Within r²SCAN, CeHf3N4 (R-3m, rhombohedral) is found to have a net magnetic moment μ of 0.00 μB/atom.